| Compound | Space group | Functional | Result |
|---|---|---|---|
| C₂₄H₄₈N₂O₂ | P1̄ | r2SCAN+rVV10 | single-crystal elastic constant C11 26.2 GPa; single-crystal elastic constant C12 4.5 GPa; single-crystal elastic constant C13 5.4 GPa; single-crystal elastic constant C22 29.5 GPa; single-crystal elastic constant C23 8.8 GPa; single-crystal elastic constant C33 20.7 GPa |
| V₂Cr₃Si₃ | Ibam | r²SCAN | single-crystal elastic constant C11 281 GPa; single-crystal elastic constant C12 36.2 GPa; single-crystal elastic constant C13 29.3 GPa; single-crystal elastic constant C22 295 GPa; single-crystal elastic constant C23 45.1 GPa; single-crystal elastic constant C33 291 GPa |
| CdC₂O₄·3H₂O | P1̄ | r2SCAN+rVV10 | single-crystal elastic constant C45 -2.1 GPa; single-crystal elastic constant C46 1.5 GPa; single-crystal elastic constant C56 -7.2 GPa |
| Ca₄ZrTi₃Ge₄O₂₀ | P1̄ | r²SCAN | single-crystal elastic constant C11 171 GPa; single-crystal elastic constant C12 83.5 GPa; single-crystal elastic constant C13 61.4 GPa; single-crystal elastic constant C22 239 GPa; single-crystal elastic constant C23 107 GPa; single-crystal elastic constant C33 211 GPa |
| Cu2MnSiSe4 | Pmn21 | r2SCAN and HSE06 | single-crystal elastic constant C44 21.5 GPa; single-crystal elastic constant C55 21.5 GPa; single-crystal elastic constant C66 22.6 GPa |
| Co₂(AsO₄)Cl | P2₁/m | r2SCAN+U | single-crystal elastic constant C46 6.1 GPa |
| ZnBe₂Te₃ | Cc | r²SCAN | single-crystal elastic constant C44 31.8 GPa; single-crystal elastic constant C55 31.4 GPa; single-crystal elastic constant C66 38.4 GPa; single-crystal elastic constant C15 9.5 GPa; single-crystal elastic constant C25 -9.1 GPa; single-crystal elastic constant C35 0.5 GPa |
| ordered Ba₀.₇₅Sr₀.₂₅Zn | P4/mmm | r²SCAN | single-crystal elastic constant C11 42.6 GPa; single-crystal elastic constant C12 15.0 GPa; single-crystal elastic constant C13 15.1 GPa; single-crystal elastic constant C33 42.4 GPa; single-crystal elastic constant C44 18.1 GPa; single-crystal elastic constant C66 19.8 GPa |
| Ca₅Ni₄ | C2/m | r²SCAN | single-crystal elastic constant C44 23.1 GPa; single-crystal elastic constant C55 25.7 GPa; single-crystal elastic constant C66 28.8 GPa; single-crystal elastic constant C15 -1.5 GPa; single-crystal elastic constant C25 0.9 GPa; single-crystal elastic constant C35 -9.3 GPa |
| ordered Mg₂In₂.₅Ga₀.₅ | P1̄ | r²SCAN | single-crystal elastic constant C11 69.8 GPa; single-crystal elastic constant C12 40.1 GPa; single-crystal elastic constant C13 36.5 GPa; single-crystal elastic constant C22 65.9 GPa; single-crystal elastic constant C23 35.9 GPa; single-crystal elastic constant C33 68.4 GPa |
| LaGaSe₂ | Cm | r2SCAN+rVV10 | single-crystal elastic constant C46 1.4 GPa |
| SrRhCuIn | R3m | r²SCAN | single-crystal elastic constant C11 132 GPa; single-crystal elastic constant C12 81.5 GPa; single-crystal elastic constant C13 18.8 GPa; single-crystal elastic constant C33 77.6 GPa; single-crystal elastic constant C44 13.1 GPa; single-crystal elastic constant C14 -1.4 GPa |